[DFT-r2SCAN] V3ZrB4 [Pmm2]: Vzz(Zr) = 0.65 ×10²¹ V/m², EFG asymmetry parameter η at the Zr site = 0.20, modulus of the zirconium nuclear quadrupole coupling e²Qq/h = 2.77 MHz, highest ν_NQR(Zr) = 0.823 MHz
[DFT-r2SCAN] ZnPd4Y2Ge3 [P-4m2] (remark: metallic, and in good metals electrons carry most of the heat): B/G = 3.73, speed of longitudinal sound waves = 4.58 km/s, transverse elastic wave velocity vt = 2.04 km/s, mean acoustic wave velocity = 2.30 km/s, θ_Debye = 260 K, lower limit of lattice thermal conductivity = 0.70 W/m·K
[N12] Li2AgAuP4 [P1], 2 + 2 superlattice: calculated Eg = 0.3 eV
[r2SCAN + spin-orbit coupling] ZnCuYAs2 [P3m1], conduction electrons (remark: The undoped crystal's own electrons and holes change the coefficient by 10 μV/K or more up to 10¹⁸ per cm³ at 300 K, up to 10¹⁹ at 600 K and up to 10²⁰ at 900 K, and the second set's often at heavier doping and lower temperature too. Those values, of which some even have their sign reversed, hang on the gap, and on giving electrons and holes the same relaxation time. r2SCAN usually makes a gap too narrow. HSE06 gives these bands a gap of 0.37 eV): thermoelectric power at 900 K and a carrier density of 1e+18 cm⁻³ = 1 μV/K, thermoelectric power at 900 K and a carrier density of 1e+19 cm⁻³ = -36 μV/K, thermoelectric power at 900 K and a carrier density of 1e+20 cm⁻³ = -227 μV/K, thermoelectric power at 900 K and a carrier density of 1e+21 cm⁻³ = -146 μV/K
[optB86b-vdW] Ge3S2SeTe3 [R3], lattice fixed to that of Hf3S2SeTe3: density of states within about 0.2 eV of the Fermi energy = 0.599 states/eV per atom
[DFT-r2SCAN] ZnLiRbO2 [I-4m2]: calculated Eg = 2.9 eV
[HSE06 + spin-orbit coupling] InCdSbS [R3m], free holes: peak τ-scaled power factor σS²/τ at 300 K = 4.2 ×10¹⁰ W/(m K² s), peak τ-scaled power factor σS²/τ at 600 K = 9.2 ×10¹⁰ W/(m K² s), peak τ-scaled power factor σS²/τ at 900 K = 14 ×10¹⁰ W/(m K² s)
[r2SCAN+U] NpScO3 [Pnma]: abs(m_spin) on Np (SOC) = 3.25 μB
[DFT-HSE06] scheelite LuNbO4 [I41/a]: calculated smallest direct band-gap energy Eg,dir = 5.44 eV
[DFT-r2SCAN] GaAu2Mg4 [R-3m]: calculated Eg (with SOC) = 0.00 eV
[DFT-r2SCAN] Al2MgLa2 [Cmmm]: La 5d orbital occupancy per atom = 2.5, centre of gravity of the occupied La 5d states with respect to the Fermi energy = -1.29 eV, La 4f orbital occupancy per atom = 0.1, centre of gravity of the occupied La 4f states with respect to the Fermi energy = -0.92 eV, Al 3p orbital occupancy per atom = 2.2, centre of gravity of the occupied Al 3p states with respect to the Fermi energy = -1.83 eV
[DFT-r2SCAN] ordered Ta0.75Nb0.25 [P4/mmm]: CIELAB lightness L* = 70, a* value = 8, b* value = -4, CIELAB chroma C* = 9
[DFT-PBEsol] PbCaP2O8 [C2/c]: ρ_calc = 4.560 g cm⁻³, nearest-neighbor distance averaged over all atoms = 1.653 Å, length of lattice vector a = 16.57 Å, lattice constant b = 5.372 Å, unit-cell parameter c = 8.106 Å, conventional unit cell angle β = 118.0 degrees
[r2SCAN+rVV10] BaAsF [C2/m]: Ba 5p orbital occupancy per atom = 6.0, centre of gravity of the occupied Ba 5p states with respect to the Fermi energy = -13.99 eV, As 4s orbital occupancy per atom = 1.8, centre of gravity of the occupied As 4s states with respect to the Fermi energy = -10.81 eV, As 4p orbital occupancy per atom = 3.6, centre of gravity of the occupied As 4p states with respect to the Fermi energy = -3.08 eV
[r2SCAN+rVV10] IrAsS4 [C2/m]: stiffness matrix element C44 = 75.9 GPa, stiffness matrix element C55 = 46.1 GPa, stiffness matrix element C66 = 26.7 GPa, stiffness matrix element C15 = -22.9 GPa, stiffness matrix element C25 = -8.2 GPa, stiffness matrix element C35 = -60.0 GPa
[LAK] ThCr2Si2-type Pd2LaAs2: heat of formation = -0.9 eV/atom
[r2SCAN+rVV10] I4/mcm W5Si3 (100) with an I4/mmm MoSi2 (001) overlayer: interface separation energy = 2.79 J m-2, minimum atom–atom distance between film and substrate = 2.31 Å, contact potential across the interface = 0.20 eV
[r2SCAN+rVV10] Au2CaGeSe4 [I222]: Vzz(Ca) = -2.86 ×10²¹ V/m², EFG asymmetry parameter η at the Ca site = 0.28, modulus of the calcium nuclear quadrupole coupling e²Qq/h = 2.82 MHz, highest ν_NQR(Ca) = 0.600 MHz, Vzz(Ge) = -0.52 ×10²¹ V/m²
[r2SCAN+U] Cu2CoFe3P6O24 [P1]: magnetization = 0.19 T, Fermi-level spin polarization = 85 %
[DFT-r2SCAN] BiPd2Te [Pbcm]: width of the hyperbolic region = 0.00 eV, average interband dielectric loss factor ε″ over the 800–2500 nm band = 62
[r2SCAN+rVV10 with HSE06 band edges] NdKS2 [R-3m], point defect Cl_S, Δμ at the growth limit of lowest defect ΔHf: defect formation energy at the valence band maximum (q = +1) = -1.98 eV, defect formation energy at the valence band maximum (q = 0) = 1.09 eV
[r2SCAN+rVV10] CeCs2I6 [Fm-3m]: Cs 5p orbital occupancy per atom = 6.0, DOS-weighted average of E − E_VBM over occupied Cs 5p states = -7.50 eV, Ce 5d orbital occupancy per atom = 2.2, Ce 4f orbital occupancy per atom = 1.1, DOS-weighted average of E − E_VBM over occupied Ce 4f states = -0.66 eV, I 5p orbital occupancy per atom = 5.3
[DFT-r2SCAN] SnGa4S7 [Pc]: distance to the convex hull = 0.0 meV per atom, cohesive energy = 3.72 eV/atom, ρ_calc = 3.67 g cm⁻³, spin-orbit-corrected formation energy per atom = -0.775 eV/atom [observed: density = 3.757 g/cm³ (monoclinic, calculated from X-ray cell)]
[DFT-HSE06] MoSc2Ba3O9 [P-3m1]: calculated Eg = 3.2 eV